Formula, Space group, Functional, Remark, Result
Hg3Mg3S2Te4, #156, PET-MAD-S 1.6 (machine-learned potential), -, unit cell volume (Z = 1) 372.3 Å³
Ag2SeS, #8, DFT (LDA), doubtful: it relaxed to a cell whose proportions differ from the given one's by over 8%, unit cell volume (8 atoms) 145.6 Å³
Mo2As3, #187, PET-MAD-S 1.6 (machine-learned potential), -, unit cell volume 89.24 Å³; number of atoms in the cell 5
Pt5MgP, #123, DFT-r2SCAN, -, conventional cell volume 106.3 Å³; number of atoms in the cell 7; volume per atom 15.18 Å³
In2Se, #42, PET-OMat-S (machine-learned potential), -, conventional cell volume 364.8 Å³; number of atoms in the cell 12
NaCl-type YSe, -, PET-OMAD-S (machine-learned potential), -, conventional cell volume (8 atoms) 184.2 Å³; volume per atom 23.02 Å³
Ga3PAs2, P3m1, PET-OMat-S (machine-learned potential), -, unit cell volume (12 atoms) 273.6 Å³
ScSbSTe2, #160, PBE+D3(BJ), -, "unit cell volume (hexagonal axes, Z = 3) 397.2 Å³"
Bi2SmO4Cl, #123, DFT-PBEsol, -, cell volume 133.6 Å³; number of atoms in the cell 8
Al3V2, #213, PET-OMat-S (machine-learned potential), -, volume of the unit cell (20 atoms) 298.1 Å³
Bi2S3, #11, MACE-MPA-0 (machine-learned potential), -, unit cell volume 301.9 Å³; number of formula units Z 2
NiPtCo, #156, DFT-PBEsol, -, volume of the unit cell (Z = 1) 36.88 Å³
Pd2IrLa3Mg3, #189, PET-OMat-S (machine-learned potential), -, unit cell volume 214.0 Å³; number of formula units Z 1
SbIn3S6, #11, DFT-r2SCAN, -, unit cell volume (20 atoms) 479.3 Å³
TiSi3C4, P3m1, PET-OMAD-S (machine-learned potential), -, unit cell volume (Z = 1) 87.92 Å³
HfSrO3, #99, CHGNet 0.3.0 (machine-learned potential), doubtful, unit-cell volume 71.18 Å³; number of formula units Z 1; volume per atom 14.24 Å³
ZnIn2HfO6, P-6m2, SevenNet-l3i5 (machine-learned potential), -, conventional cell volume 131.9 Å³; number of formula units Z 1; volume per atom 13.19 Å³
Cs2Cu6P5, I4/mmm, DFT-r2SCAN, -, unit cell volume (Z = 2) 522.1 Å³
NaCl3, #166, vdW-DF-cx, -, "conventional cell volume (hexagonal axes, 12 atoms) 352.7 Å³"
NbNaK2Se4, #121, DFT (LDA), -, unit cell volume 430.8 Å³; number of atoms in the cell 16
MnTeO4, #82, r2SCAN+U, -, volume of the unit cell 276.6 Å³; number of formula units Z 2
Rh2Fe2Ba2SbAs3, #5, DFT-r2SCAN, -, unit-cell volume 431.5 Å³; number of formula units Z 2
NbPrNaKO5, #129, DFT-r2SCAN, -, unit-cell volume (18 atoms) 274.7 Å³
YSrO2I, #107, DFT-r2SCAN, -, volume of the conventional unit cell 227.4 Å³; number of formula units Z 2; volume per atom 22.74 Å³
Cu4Y8SrBa3O20, #6, r2SCAN+U, -, conventional cell volume 489.2 Å³; number of formula units Z 1
CoCuAl2, Pmn21, DFT-PBEsol, -, unit-cell volume 97.81 Å³; number of formula units Z 2; volume per atom 12.23 Å³
zinc-blende ZnSe, -, DFT-PBE, -, conventional cell volume 188.3 Å³; number of formula units Z 4; volume per atom 23.53 Å³
AlGa3In2As6, #25, DFT-PBEsol, -, unit cell volume (12 atoms) 293.1 Å³
LiCsB2C14, #187, DFT-r2SCAN, -, unit cell volume 217.6 Å³; number of formula units Z 1; volume per atom 12.09 Å³
BeNi2Nb, #166, DFT-r2SCAN, -, conventional cell volume (hexagonal axes) 414.7 Å³; number of atoms in the cell 36; volume per atom 11.52 Å³
In6O, #166, DFT-r2SCAN, -, volume of the conventional unit cell (hexagonal axes) 1287 Å³; number of atoms in the cell 42
Li5As, #155, PET-MAD-S 1.6 (machine-learned potential), -, "cell volume V (hexagonal axes, 18 atoms) 296.5 Å³"